first-order quasi-harmonic phonons in HSE06 (with r2SCAN's k-mesh correction) predicts that double perovskite La2ZnTiO6 has a HSE06-calculated bulk modulus in the Reuss approximation at T = 300 K of 155.9 GPa, a mean α_L (HSE06, 300–1000 K) of 10.8 ×10⁻⁶ K⁻¹, an average linear thermal expansion coefficient at 300 K (HSE06) of 9.6 ×10⁻⁶ K⁻¹, a HSE06 Grüneisen parameter γ at 300 K of 1.67, an isobaric molar heat capacity at 300 K using the HSE06 hybrid functional of 207 J/(mol K) and a HSE06-calculated thermal pressure slope α_V·K_T at 300 K of 4.56 MPa/K.
r2SCAN+rVV10 gives Mn2TiSe6 in C2/m a distance to the convex hull of 17 meV atom⁻¹, a cohesive energy of the solid of 3.99 eV/atom, an electronic density of states at the Fermi level N(E_F) of 0.10 per eV per atom, an unenhanced Sommerfeld coefficient γ of 2.07 mJ/(mol K²) and a density ρ of 5.32 g/cm³.
DFT (r2SCAN) gives HfZrP2 in P-6m2, #187 a distance to the convex hull of 0.0 meV atom⁻¹, a cohesive energy of the solid of 6.20 eV/atom, an electronic density of states at the Fermi level N(E_F) of 0.29 per eV per atom, an unenhanced Sommerfeld coefficient γ of 2.72 mJ/(mol K²), a density ρ of 7.51 g/cm³ and a SOC-corrected formation energy of -1.498 eV/atom.
a learned potential, harmonic, on a structure that the potential relaxed and DFT didn't gives MnCoGa in I4mm, #107 an ω_upper/ω_lower of the lowest phonon gap (MLIP, 1 if none) of 1, an E_ZP (ML potential) of 34.0 meV atom⁻¹ and a vibrational entropy at 298 K by a learned potential of 91.5 J/(mol K).
r2SCAN+rVV10 predicts that K2NaCdI6 in P1 has a distance to the convex hull of 67 meV atom⁻¹, a cohesive energy of the solid of 2.43 eV/atom, an electronic density of states at the Fermi level N(E_F) of 0.05 per eV per atom, an unenhanced Sommerfeld coefficient γ of 1.2 mJ/(mol K²), a density ρ of 4.10 g/cm³ and a SOC-corrected formation energy of -1.111 eV/atom.
Measurements on AmOBr (P4/nmm) find a formation enthalpy of -887 kJ/mol, or -3.0644 eV/atom (298 K). r2SCAN+rVV10 predicts that AmOBr in P4/nmm has a distance to the convex hull of 0.0 meV atom⁻¹, a cohesive energy of the solid of 5.12 eV/atom, an electronic density of states at the Fermi level N(E_F) of 0.33 per eV per atom, an unenhanced Sommerfeld coefficient γ of 2.37 mJ/(mol K²), a density ρ of 9.12 g/cm³ and a SOC-corrected formation energy of -2.857 eV/atom.
DFT (r2SCAN) predicts that L12 ScPt3 has a constant-volume heat capacity at 50 K of 34.4 J/(mol K), a constant-volume heat capacity at 100 K of 69.2 J/(mol K), a constant-volume heat capacity at 200 K of 90.0 J/(mol K), a constant-volume heat capacity at 298 K of 95.2 J/(mol K), a constant-volume heat capacity at 600 K of 98.4 J/(mol K) and a constant-volume heat capacity at 1000 K of 99.2 J/(mol K).
DFT (r2SCAN) gives Sc2NiSi in Amm2 a distance to the convex hull of 55 meV atom⁻¹, a cohesive energy of the solid of 5.03 eV/atom, an electronic density of states at the Fermi level N(E_F) of 0.52 per eV per atom, an unenhanced Sommerfeld coefficient γ of 4.92 mJ/(mol K²) and a density ρ of 4.20 g/cm³.